Within r²SCAN+rVV10, BaSrAuBi in F-43m is found to have a rms displacement along one axis at 0 K (Ba) of 0.042 Å, a rms displacement along one axis at 0 K (Sr) of 0.049 Å, a rms displacement along one axis at 0 K (Au) of 0.052 Å and a rms displacement along one axis at 0 K (Bi) of 0.038 Å.
Within r²SCAN, CaPt2Si in P6_222 is found to have a permittivity at 633 nm (ε1) of 0.41 and a permittivity at 633 nm (ε2) of 11.
Cu2GeSe3 (copper germanium selenide) in Cmc2_1 was studied in r²SCAN, where its elastic constant (C44) equals 21.0 GPa, its elastic constant (C55) equals 25.3 GPa and its elastic constant (C66) equals 29.1 GPa.
GaAlN2 in R3m ([11-20] axis strained uniaxially by +1%) was studied in r²SCAN+D3(BJ), where its energy relative to the unstrained cell equals 1.006 meV/atom and its uniaxial stress, positive in tension equals 3.052 GPa.